DFT results

Ga2ScYO6 (P2_1/c) was studied in PBEsol, where its conventional cell volume (Z = 2) equals 233.1 Å³.
Within PBEsol, HgCu2Cl2Br2 (C2) is found to have a conventional cell volume of 352.1 Å³, a number of atoms in the cell of 14 and a volume per atom of 25.15 Å³.